Calculated properties

| Crystal | Symmetry | Theory | Result |
|---|---|---|---|
| orthorhombic ZnAlNO | No. 29 | r2SCAN+D3(BJ) | volume of the unit cell (Z = 4) 174.5 Å³ |
| L12 YIn3 | - | DFT-PBE | volume of the unit cell 100.1 Å³; number of formula units Z 1; volume per atom 25.02 Å³ |
| tetragonal Fe6InGe | No. 123 | DFT-PBEsol | volume of the unit cell (8 atoms) 98.95 Å³ |
| orthorhombic NbMoW6 | No. 47 | DFT-PBEsol | cell volume V (8 atoms) 126.6 Å³ |
| LiMnP4O12 | P1 | r2SCAN+U | volume of the unit cell 235.4 Å³; number of formula units Z 1 |
| CaGa3Al | I4mm | OFR2 | volume of the conventional unit cell 197.6 Å³; number of formula units Z 2 |
| monoclinic Rb2TeSe4 | No. 12 | r2SCAN+rVV10 | volume of the conventional unit cell 446.0 Å³; number of formula units Z 2 |
| Zr2MnIr2NiAl2 | Fmm2 | DFT-PBEsol | volume of the unit cell (64 atoms) 939.0 Å³; volume per atom 14.67 Å³ |